| compound | space group | functional | bulk modulus K [GPa] |
|---|---|---|---|
| NaBaW$_2$O$_6$ | P4/mmm | DFT-r2SCAN | 215 |